Computed values

manganotapiolite (MnTa₂O₆) by r2SCAN+U => formation energy -3.0 eV/atom